{"compound": "Ba3SiO3(PO4)(OH)", "space_group": "C2", "method": "r²SCAN", "mean Bader basin volume (Ba) [Å³]": 22.9, "mean Bader basin volume (H) [Å³]": 1.4, "mean Bader basin volume (Si) [Å³]": 2.9, "mean Bader basin volume (P) [Å³]": 2.8, "mean Bader basin volume (O) [Å³]": 15.3}